B1 ScS, under biaxial strain of +3% in the (111) plane
functional: DFT-r2SCAN
remark: without LO-TO splitting
highest zone-center phonon frequency: 298 cm-1

AgInS₂ [R3̄m, rhombohedral]
functional: a calculation of effective masses (r2SCAN on HSE06's structure, without spin-orbit coupling)
mean hole mass: 0.52 mₑ
density-of-states mass of the electrons: 0.89 mₑ
electron mass in the lightest direction: 0.32 mₑ
electron mass in the heaviest direction: 0.44 mₑ
electrons' distance to the next band at their edge: 3.06 eV
density-of-states mass of the holes: 5.31 mₑ

CsTaMoO6 [Cc]
functional: at 0 K, r2SCAN
largest clamped Pockels coefficient r: 32.86 pm/V
clamped n³r in the best direction: 331.2 pm/V
largest clamped n³r over the permittivity along the field: 7.59 pm/V

Ni₃Ga₄Ge₃ [Im3̄m, cubic]
functional: DFT-r2SCAN
density: 7.49 g/cm³
cohesive energy: 3.80 eV/atom
states at Fermi level: 0.516 per eV per atom

MnGaGe [P4/nmm]
functional: r2SCAN+rVV10
largest atomic moment: 3.10 μB
magnetisation: 0.00 T
size of the spin polarisation at Fermi level: 0.0 %
lead of parallel spins over the best other order: -4 meV per magnetic atom
observed: ordered moment = 1.66 μB (Cu2Sb type, for Mn, M(I) site), saturation magnetisation = 0.417 T (293 K)

HgAu₂Se₂ [C2/m, monoclinic]
functional: r2SCAN+rVV10
density: 9.44 g/cm³
cohesive energy: 2.86 eV/atom

TaWN [P3m1, trigonal]
functional: DFT-PBE
density of states within about 0.2 eV of the Fermi level: 0.609 states/eV per atom
mean Fermi velocity: 6.007 10⁵ m/s
Drude plasma energy (mean over directions): 7.055 eV
Drude plasma energy (in the basal plane): 6.668 eV
Drude plasma energy (along c): 7.771 eV
resistivity times mean free path, ρλ (mean over directions): 6.516 10⁻¹⁶ Ω m²

TiWAlC [P6₃mc, hexagonal]
functional: MACE-MPA-0 (machine-learned potential)
lowest optical phonon at the zone centre (negative if imaginary): 69.27 cm⁻¹

TlCrSe₂ [P6₃/mmc, hexagonal]
functional: DFT-r2SCAN
formation energy: -0.72 eV/atom

CsSb [P2₁2₁2₁, orthorhombic]
functional: r2SCAN+rVV10
calculated least direct gap: 0.81 eV
observed: band gap = 0.8 eV

RbBrF₄ [I4/mcm, tetragonal]
functional: DFT-r2SCAN
Fröhlich coupling α of the electrons: 6.88
Fröhlich coupling α of the holes: 24.10
mean energy of the longitudinal polar phonons: 33 meV
electronic permittivity behind the polarons: 2.22
static permittivity behind the polarons: 5.4

LaMgBeH7 [P1]
functional: r2SCANh
calculated band gap: 3.89 eV